Simulation summary

Q: What does r²SCAN+rVV10 give for trigonal TlBiCdBr6 (P-31c)?
A: The cell volume (18 atoms) is 634.7 Å³ and the volume per atom is 35.26 Å³.

Q: What does PET-OMat-S (machine-learned potential) give for rhombohedral InGaO3 (R3c)?
A: The cell volume (hexagonal axes, 30 atoms) is 345.6 Å³.

Q: What does r²SCAN+rVV10 give for NaPb2InI6 (R3)?
A: The cell volume (hexagonal axes) is 1275 Å³ and the number of atoms in the cell is 30.

Task: estimate the r2SCAN meta-GGA result for rhombohedral CdSn3Se2Te2 (R3m).
Answer: cell volume (hexagonal axes) 690.1 Å³, number of atoms in the cell 24 and volume per atom 28.75 Å³

Task: estimate the r²SCAN+rVV10 result for Cu2HgGeTe3Se (Cm).
Answer: cell volume (16 atoms) 428.6 Å³

Task: estimate the r2SCAN meta-GGA result for triclinic CoTi7(CO3)16 (P-1).
Answer: cell volume (72 atoms) 830.9 Å³

Q: What does r²SCAN+SOC give for ScAuTe2 (R-3m)?
A: The cell volume (hexagonal axes) is 315.9 Å³, the number of formula units Z is 3 and the volume per atom is 26.33 Å³.

Q: What does r2SCAN meta-GGA give for orthorhombic CsLi2Sb (Pmmn)?
A: The cell volume (8 atoms) is 256.4 Å³.